crystal	symmetry	theory	Fermi-level density of states [per eV per atom]
Ti<sub>5</sub>C<sub>3</sub>As<sub>2</sub>	R-3m	r2SCAN	0.60